{"formula": "CaPt₄Sn₁₂", "sg": "Im3̄", "xc": "r²SCAN", "bulk modulus [GPa]": 84}